First-principles data

At the r²SCAN level, Sc5Sn2 [C2/c] shows a total spin magnetization with SOC of 2.02 μB per formula unit.
According to r2SCAN+rVV10, In10IrS10 [Pbam] has a total spin magnetization with SOC of 0.95 μB per formula unit.
At the r²SCAN level, Sc6ZnSb2 [P-62m] shows a total spin magnetization with SOC of 6.09 μB per formula unit.
According to r2SCAN+U, TlCu₂SnF₈ [P-1, triclinic] has a total spin magnetization with SOC of 1.00 μB per formula unit.
At the r2SCAN+rVV10 level, La₄AlSbN [Cmcm, orthorhombic] shows a total spin magnetization with SOC of 0.71 μB per formula unit.
At the r²SCAN level, Fe₈Sn₂B₃ [Pmmn, orthorhombic] shows a total spin magnetization with SOC of 18.42 μB per formula unit.
At the r²SCAN level, SrZnOsO5 [P-1] shows a total spin magnetization with SOC of 0.36 μB per formula unit.
According to r²SCAN, Hf3Au5 [P4/mmm] has a total spin magnetization with SOC of 0.00 μB per formula unit.
According to r²SCAN, WNi₅Ir₆ [Immm, orthorhombic] has a total spin magnetization with SOC of 1.22 μB per formula unit.
According to r²SCAN, TiCo2Sn2 [Pmmn] has a total spin magnetization with SOC of 0.68 μB per formula unit.
According to r²SCAN, Ba₅Sr₂Ta₃O₁₅ [I4, tetragonal] has a total spin magnetization with SOC of 0.99 μB per formula unit.
At the r²SCAN level, Ba₅Au₂Sn [I4/mcm, tetragonal] shows a total spin magnetization with SOC of 0.26 μB per formula unit.